Formula; Symmetry; Theory; Result
Ba1 Pb5 Te6; No. 12; r2SCAN+rVV10; "shortest Pb–Te bond length 3.19 Å; shortest Ba–Te bond length 3.39 Å"
RaPb(SO4)2; Pmc21; r2SCAN; "shortest S–O bond length 1.46 Å; shortest Pb–O bond length 2.57 Å; shortest Ra–O bond length 2.82 Å"
Hf2 N2 O1; No. 1; r2SCAN; "shortest Hf–N bond length 2.07 Å; shortest Hf–O bond length 2.12 Å"
Ir3 La1 Si2; No. 74; r2SCAN; "shortest Ir–Si bond length 2.43 Å; shortest La–Ir bond length 3.18 Å"
In1 Mg1 Te3 Y1; No. 63; r2SCAN+rVV10; "shortest Mg–Te bond length 2.74 Å; shortest Y–Te bond length 3.10 Å; shortest In–Te bond length 3.45 Å"
In1 Mg2; No. 2; r2SCAN; shortest Mg–In bond length 3.08 Å
Ag2 Cl8 Hf1 Rb1; No. 2; r2SCAN+rVV10; "shortest Hf–Cl bond length 2.44 Å; shortest Ag–Cl bond length 2.45 Å; shortest Rb–Cl bond length 3.26 Å"
B1 Mg3 Rh3 Zn2; No. 189; r2SCAN; "shortest Rh–B bond length 2.23 Å; shortest Mg–B bond length 2.61 Å; shortest Mg–Zn bond length 2.63 Å"
Hf₂Si (dihafnium silicide); No. 194; r2SCAN; "shortest Hf–Si bond length 2.73 Å; smallest hafnium–hafnium separation d_min 2.83 Å"
Cs1 F6 K2 U1; No. 146; r2SCAN+U; "shortest U–F bond length 2.33 Å; shortest K–F bond length 2.57 Å; shortest Cs–F bond length 2.93 Å"
Co4 Ga4 Y3; No. 217; r2SCAN; "shortest Co–Ga bond length 2.29 Å; shortest Y–Ga bond length 3.00 Å"
Pt1 Sn1 Tb1; No. 189; r2SCAN; "shortest Pt–Sn bond length 2.79 Å; shortest Tb–Pt bond length 3.03 Å"